## Gd$_{3}$AuO$_{6}$ (space group P-1)
DFT (r2SCAN) results
vibrational entropy at 50 K: 24 J/(mol K)
vibrational entropy at 100 K: 72 J/(mol K)
vibrational entropy at 200 K: 163 J/(mol K)
vibrational entropy at 298 K: 238 J/(mol K)
vibrational entropy at 600 K: 393 J/(mol K)
vibrational entropy at 1000 K: 516 J/(mol K)

## Ba5SrIn6 (space group Immm)
DFT (r2SCAN) results
ΔE$_{hull}$: 41 meV atom⁻¹
cohesive energy E$_{c}$: 2.73 eV atom⁻¹
DOS at the Fermi level: 0.19 per eV per atom
γ$_{bare}$: 5.3 mJ/(mol K²)
crystal density: 5.32 g/cm3

## A15 Cr$_{3}$Pt
PBEsol+DMFT results
Sommerfeld constant: 22.604 mJ/(mol K²)

## amorphous Ge25As24Te51
r²SCAN+rVV10 results
remark: a learned potential made the glass
S$_{vib}$ at T = 300 K: 5.35 k_B per atom
zero-point energy per atom: 22.7 meV atom⁻¹

## C$_{3}$H$_{5}$Cl$_{3}$MnN$_{2}$ (space group C2/c)
r²SCAN+rVV10 results
vibrational entropy at 50 K: 34 J/(mol K)
vibrational entropy at 100 K: 91 J/(mol K)
vibrational entropy at 200 K: 179 J/(mol K)
vibrational entropy at 298 K: 242 J/(mol K)
vibrational entropy at 600 K: 389 J/(mol K)
vibrational entropy at 1000 K: 525 J/(mol K)

## TaCoRh (space group P6$_{3}$/mmc)
DFT (r2SCAN) results
ΔE$_{hull}$: 50 meV atom⁻¹
cohesive energy E$_{c}$: 6.38 eV atom⁻¹
DOS at the Fermi level: 0.48 per eV per atom
γ$_{bare}$: 3.42 mJ/(mol K²)
crystal density: 13.79 g/cm3
formation energy with SOC: -0.340 eV atom⁻¹

## TlPO$_{3}$ (space group P2$_{1}$/c)
DFT (r2SCAN) results
C$_{V}$,m at 50 K: 35.5 J/(mol K)
C$_{V}$,m at 100 K: 51.0 J/(mol K)
C$_{V}$,m at 200 K: 72.5 J/(mol K)
C$_{V}$,m at 298 K: 87.0 J/(mol K)
C$_{V}$,m at 600 K: 109.0 J/(mol K)
C$_{V}$,m at 1000 K: 118.0 J/(mol K)

## Hf$_{8}$FeCoZn$_{2}$ (space group I4/mmm)
PBEsol+DMFT results
Sommerfeld constant: 32.96 mJ/(mol K²)

## MoAl$_{2}$ (space group P2/m)
PBEsol+DMFT results
Sommerfeld constant: 5.499 mJ/(mol K²)

## LiAg$_{5}$Cl$_{8}$ (space group I-4)
DFT (r2SCAN) results
ΔE$_{hull}$: 27 meV atom⁻¹
cohesive energy E$_{c}$: 2.68 eV atom⁻¹
DOS at the Fermi level: 0.63 per eV per atom
γ$_{bare}$: 20.6 mJ/(mol K²)
crystal density: 4.45 g/cm3

## kiddcreekite (Cu$_{6}$SnWS$_{8}$)
DFT (r2SCAN) results
vibrational entropy at 50 K: 58 J/(mol K)
vibrational entropy at 100 K: 168 J/(mol K)
vibrational entropy at 200 K: 357 J/(mol K)
vibrational entropy at 298 K: 494 J/(mol K)
vibrational entropy at 600 K: 760 J/(mol K)
vibrational entropy at 1000 K: 960 J/(mol K)

## Ti4Ta2Nb2W (space group P-1)
DFT (r2SCAN) results
ΔE$_{hull}$: 54 meV atom⁻¹
cohesive energy E$_{c}$: 6.14 eV atom⁻¹
DOS at the Fermi level: 1.36 per eV per atom
γ$_{bare}$: 28.89 mJ/(mol K²)
crystal density: 9.82 g/cm3
formation energy with SOC: 0.030 eV atom⁻¹

## ScV$_{2}$ (space group P6/mmm)
PBEsol+DMFT results
Sommerfeld constant: 8.607 mJ/(mol K²)

## CrPd$_{5}$As (space group P4/mmm)
DFT (r2SCAN) results
ΔE$_{hull}$: 0.0 meV atom⁻¹
cohesive energy E$_{c}$: 4.14 eV atom⁻¹
DOS at the Fermi level: 0.53 per eV per atom
γ$_{bare}$: 8.68 mJ/(mol K²)
crystal density: 10.04 g/cm3

## PdSi$_{4}$P$_{4}$ (space group P1)
DFT (r2SCAN) results
vibrational entropy at 50 K: 10.8 J/(mol K)
vibrational entropy at 100 K: 45.9 J/(mol K)
vibrational entropy at 200 K: 126.0 J/(mol K)
vibrational entropy at 298 K: 194.4 J/(mol K)
vibrational entropy at 600 K: 335.7 J/(mol K)
vibrational entropy at 1000 K: 446.4 J/(mol K)

## BaPtRuO$_{6}$ (space group P312)
DFT (r2SCAN) results
vibrational entropy at 50 K: 22.5 J/(mol K)
vibrational entropy at 100 K: 62.1 J/(mol K)
vibrational entropy at 200 K: 136.8 J/(mol K)
vibrational entropy at 298 K: 199.8 J/(mol K)
vibrational entropy at 600 K: 335.7 J/(mol K)
vibrational entropy at 1000 K: 445.5 J/(mol K)

## Ti$_{4}$InC$_{2}$As (space group P-6m2)
DFT (r2SCAN) results
ΔE$_{hull}$: 35 meV atom⁻¹
cohesive energy E$_{c}$: 5.80 eV atom⁻¹
DOS at the Fermi level: 0.47 per eV per atom
γ$_{bare}$: 8.80 mJ/(mol K²)
crystal density: 5.94 g/cm3

## IrPTe (space group P213)
DFT (r2SCAN) results
vibrational entropy at 50 K: 5.1 J/(mol K)
vibrational entropy at 100 K: 22.5 J/(mol K)
vibrational entropy at 200 K: 56.4 J/(mol K)
vibrational entropy at 298 K: 81.6 J/(mol K)
vibrational entropy at 600 K: 130.8 J/(mol K)
vibrational entropy at 1000 K: 168.3 J/(mol K)

## Li$_{3}$Ba$_{6}$I$_{14}$ (space group P3)
r²SCAN+rVV10 results
ΔE$_{hull}$: 31 meV atom⁻¹
cohesive energy E$_{c}$: 3.52 eV atom⁻¹
DOS at the Fermi level: 0.22 per eV per atom
γ$_{bare}$: 11.7 mJ/(mol K²)
crystal density: 4.80 g/cm3
formation energy with SOC: -1.830 eV atom⁻¹

## Ni6SiS2 (space group I4mm)
PBEsol+DMFT results
Sommerfeld constant: 16.416 mJ/(mol K²)

## GePS (space group Pnna)
r²SCAN+rVV10 results
vibrational entropy at 50 K: 9.0 J/(mol K)
vibrational entropy at 100 K: 25.5 J/(mol K)
vibrational entropy at 200 K: 57.0 J/(mol K)
vibrational entropy at 298 K: 81.3 J/(mol K)
vibrational entropy at 600 K: 129.6 J/(mol K)
vibrational entropy at 1000 K: 167.1 J/(mol K)

## Cs$_{2}$NiBr$_{5}$ (space group P4/mmm)
PBEsol+DMFT results
Sommerfeld constant: 15.864 mJ/(mol K²)

## Rh$_{2}$Pt (space group I4/mmm), (001)-oriented surface, 11.5 Å film
PBEsol+DMFT results
Sommerfeld constant: 18.762 mJ/(mol K²)

## VFeNi$_{2}$ (space group P4/mmm), -0.5% biaxial strain in the (001) plane
PBEsol+DMFT results
Sommerfeld constant: 20.144 mJ/(mol K²)

## PdNb$_{2}$Se$_{6}$ (space group C2/m), -0.5% biaxial strain in the (100) plane
PBEsol+DMFT results
Sommerfeld constant: 4.482 mJ/(mol K²)

## PbPt$_{4}$Rh$_{3}$O$_{8}$ (space group R-3m)
r²SCAN, harmonic results
upper bound over lower bound of the lowest forbidden phonon frequency range (DFT-r2SCAN, 1 if there is none): 1.05
zero-point energy (ZPE) calculated with r2SCAN: 63.4 meV atom⁻¹
lattice vibrational entropy (r2SCAN, T = 298 K): 382 J/(mol K)

## Y3PdPt (space group P-1)
DFT (r2SCAN) results
ΔE$_{hull}$: 96 meV atom⁻¹
cohesive energy E$_{c}$: 5.30 eV atom⁻¹
DOS at the Fermi level: 0.85 per eV per atom
γ$_{bare}$: 10.05 mJ/(mol K²)
crystal density: 7.35 g/cm3
formation energy with SOC: -0.864 eV atom⁻¹

## KSrIrO$_{3}$ (space group C2/m)
DFT (r2SCAN) results
ΔE$_{hull}$: 42 meV atom⁻¹
cohesive energy E$_{c}$: 4.82 eV atom⁻¹
DOS at the Fermi level: 0.20 per eV per atom
γ$_{bare}$: 2.88 mJ/(mol K²)
crystal density: 6.25 g/cm3
formation energy with SOC: -1.778 eV atom⁻¹

## IrPt$_{2}$Zn$_{3}$ (space group Cmmm)
DFT (r2SCAN) results
ΔE$_{hull}$: 13 meV atom⁻¹
cohesive energy E$_{c}$: 4.31 eV atom⁻¹
DOS at the Fermi level: 0.16 per eV per atom
γ$_{bare}$: 2.28 mJ/(mol K²)
crystal density: 15.54 g/cm3
formation energy with SOC: -0.460 eV atom⁻¹

## CaPdPtSi$_{2}$ (space group I-4m2)
DFT (r2SCAN) results
ΔE$_{hull}$: 19 meV atom⁻¹
cohesive energy E$_{c}$: 5.15 eV atom⁻¹
DOS at the Fermi level: 0.49 per eV per atom
γ$_{bare}$: 5.80 mJ/(mol K²)
crystal density: 7.61 g/cm3
formation energy with SOC: -0.897 eV atom⁻¹

## Ni$_{5}$Rh$_{5}$Pt$_{2}$ (space group C2/m)
DFT (r2SCAN) results
ΔE$_{hull}$: 48 meV atom⁻¹
cohesive energy E$_{c}$: 5.16 eV atom⁻¹
DOS at the Fermi level: 1.02 per eV per atom
γ$_{bare}$: 28.8 mJ/(mol K²)
crystal density: 12.8 g/cm3
formation energy with SOC: -0.007 eV atom⁻¹

## Nb2O3 (space group C2/c)
DFT (r2SCAN) results
C$_{V}$,m at 50 K: 7.0 J/(mol K)
C$_{V}$,m at 100 K: 30.0 J/(mol K)
C$_{V}$,m at 200 K: 72.0 J/(mol K)
C$_{V}$,m at 298 K: 94.5 J/(mol K)
C$_{V}$,m at 600 K: 115.5 J/(mol K)
C$_{V}$,m at 1000 K: 121.5 J/(mol K)